Sr$_3$TeO$_6$ [R-3] by DFT-r2SCAN => hole mass (in the ab plane) 4.1 m_e, hole mass (along c) 5.5 m_e